First-principles data

crystal	symmetry	functional	nearest neighbours (Zn–Zn) [Å]	nearest neighbours (Ca–Zn) [Å]	nearest neighbours (Sr–Zn) [Å]
Sr2CaZn6	P6/mmm	r2SCAN meta-GGA	2.54	3.29	3.33